compound, theory, valence band discontinuity ΔE_v (positive if higher in the film) [eV], conduction band discontinuity ΔE_c (positive if higher in the film) [eV]
Si₃Ge(112) (P-4m2) [diamond structure (110)]/cadmium selenide (110) (F-43m) heterointerface, r2SCAN+rVV10 with HSE06 band edges, 1.70, 1.14
hafnium oxide (101) (P4₂/nmc)/SrZn₂P₂(0001) (P-3m1) heterointerface, r2SCAN+rVV10 with HSE06 band edges, -3.90, 0.96